Simulation summary

At the r2SCAN level, SrLaPdAu (Amm2) shows a calculated band gap with spin-orbit coupling of 0.00 eV.
According to r2SCAN, TiNb5Sb2 (P-4m2) has a calculated band gap with spin-orbit coupling of 0.00 eV.
At the r2SCAN level, Mg4Ag3Bi (R-3m) shows a calculated band gap with spin-orbit coupling of 0.00 eV.
At the HSE06 level, BaBi2F11 (Ibam) shows a calculated band gap with spin-orbit coupling of 0.00 eV.